Calculated properties

Task: estimate the r²SCAN result for La$_3$IrAl$_3$Si$_2$ (space group P$\bar{6}$2m, hexagonal).
Answer: ratio of absorption cross-section to particle volume for a small sphere suspended in water at wavelengths of 400 to 700 nm 10 μm²/μm³ and ratio of absorption cross-section to particle volume for a small sphere suspended in water at wavelengths of 700 to 1350 nm 3.2 μm²/μm³

Task: estimate the r²SCAN result for Ba2Ga4Al (space group P21/m).
Answer: ratio of absorption cross-section to particle volume for a small sphere suspended in water at wavelengths of 400 to 700 nm 12 μm²/μm³ and ratio of absorption cross-section to particle volume for a small sphere suspended in water at wavelengths of 700 to 1350 nm 4.3 μm²/μm³